DFT results

Formula; Symmetry; System; Theory; Remark; Result; observed
hexagonal Hf2PdP2; P6_3/mmc, hexagonal; -; DFT-r2SCAN; -; "CIE L* 76; CIE 1976 a* coordinate 0.00; CIE b* 1; C* 1"; -
orthorhombic KNa2AuSe2; Pnnm, orthorhombic; -; DFT-HSE06; -; electron band mass 0.62 mₑ; -
tetragonal YPt5Al; P4/mmm, tetragonal; -; DFT-r2SCAN; -; "shear modulus 68.8 GPa; modulus of elasticity 183 GPa; Poisson's coefficient ν 0.33; density 15.4 g/cc; bulk modulus 182 GPa; universal anisotropy index A^U 0.38"; -
CaTiPb2O6; P4mm; -0.75% biaxial strain in the (001) plane; GLLB-SC; -; theoretical Eg^dir 2.802 eV; -
KPd2As2; I4/mmm; -; r2SCAN+rVV10; -; "density 6.68 g/cc; ΔE vs. competing phases 76 meV/atom; energy of cohesion 3.62 eV atom⁻¹; density of states at the Fermi level 0.57 per eV per atom"; -
hexagonal Li2IrSi3; P6_3/mmc, hexagonal; -; PBEsol+SOC; -; "temperature coefficient of resistance (TCR) at 300 K 0.40 % per K; 77 K resistivity 3.8 μΩ·cm; 300 K current-weighted mean free path of conduction electrons 5.5 nm; Drude scattering time τ at 300 K 8.9 fs; electronic part of the thermal conductivity at 300 K derived from the electrical resistivity via the W–F law 21 W m⁻¹ K⁻¹; free-carrier plasma frequency 3.9 eV"; -
rhombohedral CuNiF2; R-3m, rhombohedral; -; r2SCAN+U+rVV10; -; "Re(ε) at 633 nm -1.1; optical dielectric constant (imaginary part, 633 nm) 3.5"; -
Ir4CoRu4; Imm2; -; DFT-r2SCAN; -; electronic DOS in a window of about ±0.4 eV centered on the Fermi energy 0.921 states/eV per atom; -
monoclinic Ba2BiTaO6; C2/m, monoclinic; +1% axial strain in the [100] direction; rev-vdW-DF2; -; volume 16 Å³ per atom; -
monoclinic HfO2; P21/c; -1.2% uniaxial strain along [100]; DFT-PBEsol; -; "lowest optical phonon frequency at Γ (imaginary shown as negative) 124.7 cm⁻¹; average lattice thermal conductivity at 300 K 13.33 W m⁻¹ K⁻¹; Tr(κL)/3 at 300 K with zero isotopic mass variance 13.38 W m⁻¹ K⁻¹"; unstrained HfO2 (monoclinic, P21/c): thermal conductivity 1.67 W/(m K) (311 K)
tetragonal Rb2PtI4; I4/mmm, tetragonal; -; r2SCAN+rVV10 shifted to the HSE06 gap; -; "theoretical energy difference ΔE (absorption onset minus band gap) 0.94 eV; direct absorption edge (α = 10 μm⁻¹) 3.55 eV; α at 589 nm (direct transitions only) 0.00 per μm; theoretical maximum power conversion efficiency of a 0.5 μm thick solar cell from direct absorption 2.2 %"; -
CuCoF3; P-1; -; r2SCAN+U; -; "density 5.12 g/cc; ΔE vs. competing phases 37 meV/atom; density of states at the Fermi level 0.03 per eV per atom"; -
monoclinic K2Ag2ZrS4; C2, monoclinic; neutral antisite Zr on the Ag sublattice (site 1 of 2), 36 atoms per supercell; DFT-HSE06; -; "theoretical largest energy gap near the Fermi level 1.436 eV; theoretical HOMO-LUMO energy gap ΔEHL 0.949 eV; net μ_spin per cell 1 μ_B; largest on-site spin moment 0.170 μ_B"; -
monoclinic Hg2As3Br(110); C2/c, monoclinic; 12.1 Å thin film; DFT-HSE06; -; theoretical VBM–CBM gap 1.6 eV; -
monoclinic IrSiS; P2_1/c, monoclinic; -; DFT-HSE06; -; net magnetization 0.0 μ_B/atom; -
Si2ON2; Cmc21; (100) surface, ending in half a plane of O over Si, from the bulk band edges; DFT-HSE06; -; CBM depth below vacuum 4.7 eV; -
monoclinic ordered InSe0.75S0.25; P2/m, monoclinic; freestanding sheet, thickness of 2 layers; HSE06+D3; -; energy of cleavage 0.2 J/m2; -
Sn4GeTe4Se; R3m; -; r2SCAN shifted to the HSE06 gap+SOC; -; "index of refraction at 589 nm for light polarized perpendicular to the c-axis 4.98; real part of the refractive index for E ∥ c at 589 nm 5.58"; -
tetragonal ordered Cu3Ta0.5Nb0.5Te4; P-4m2, tetragonal; -; r2SCAN+rVV10; -; "elastic constant C11 71.8 GPa; elastic constant C12 20.9 GPa; elastic constant C13 21.9 GPa; elastic constant C33 70.9 GPa; elastic constant C44 25.5 GPa; elastic constant C66 24.5 GPa"; -
monoclinic C5H4MnN2O5; P2_1, monoclinic; -; r2SCAN+rVV10 shifted to the HSE06 gap; -; "direct absorption edge (α = 1 μm⁻¹) 3.55 eV; theoretical energy difference ΔE (absorption onset minus band gap) 0.04 eV; direct absorption edge (α = 10 μm⁻¹) 3.79 eV; α at 589 nm (direct transitions only) 0.00 per μm; theoretical maximum power conversion efficiency of a 0.5 μm thick solar cell from direct absorption 1.0 %"; -
amorphous As17Si13S49Te21; -; -; a learned potential; -; "density 3.204 g/cc; atomic density 32.766 atoms/nm³; MCN 2.474"; -
MoBr3; Fddd; transition: Néel; r2SCAN+U+rVV10 fit to orders; -; "Néel temperature in the mean-field approximation from a fit to the energies of magnetic configurations 42 K; θCW (fit to energies of magnetic configurations) -1 K; width of the magnon spectrum from mapping the energies of magnetic orders onto a spin model 10 meV; spin-wave velocity (total-energy mapping) 1.9 km s⁻¹"; -
cubic PtBe; P2_13, cubic; -; DFT-r2SCAN; -; B0 207 GPa; -
PtGe2; Pnnm; -; DFT-r2SCAN; -; "plasma frequency ωp 4.34 eV; RMS Fermi velocity 6.16 ×10⁵ m/s; ρ·λ 17.1 ×10⁻¹⁶ Ω m²; minimum unscreened plasma frequency 3.87 eV; ħω_p (max) 5.14 eV; resistivity–mean free path product along the best axis 13.7 ×10⁻¹⁶ Ω m²"; -
orthorhombic Y14ScMg; Amm2, orthorhombic; -; DFT-r2SCAN; -; net magnetization 0.0 μ_B/atom; -
tetragonal ordered CaMg0.5Zn1.5Ge2; P-4m2, tetragonal; -; DFT-r2SCAN; -; B0 65 GPa; -
Mg31TlGe16; I-43m; -; DFT-r2SCAN; -; "shear modulus 42 GPa; modulus of elasticity 100 GPa"; -
tetragonal Ra2IBrF2; P4mm, tetragonal; -; r2SCAN+rVV10; -; "I-site Vzz -0.38 ×10²¹ V/m²; electric field gradient asymmetry η at the iodine nucleus 0.00; absolute value of eQV_zz/h at the iodine nucleus 6.29 MHz; highest NQR transition frequency for I 1.89 MHz; Br-site Vzz -1.37 ×10²¹ V/m²; electric field gradient asymmetry η at the bromine nucleus 0.00"; -
L21 TiCu2Al; -; Cd incorporated on the Al sublattice, 1 in every 8 substituted; r2SCAN+SOC; -; electronic DOS in a window of about ±0.4 eV centered on the Fermi energy 0.400 states/eV per atom; -
orthorhombic tellurium dioxide; Fdd2, orthorhombic; -; DFT-r2SCAN; -; maximum piezoelectric energy-harvesting figure of merit (FOM) 17.5 GPa; -
tetragonal SCBO; I-42m, tetragonal; -; DFT-r2SCAN; -; "effective mass of electrons in the (001) plane 1.7 mₑ; electron effective mass along the c axis 18 mₑ"; -
AgCuIn2S4; I-42m; interstitial S, in the growth that favours it most; r2SCAN with HSE06 band edges; further charges may be stable; E_f(q = 0, EF = E_VBM) 1.73 eV; -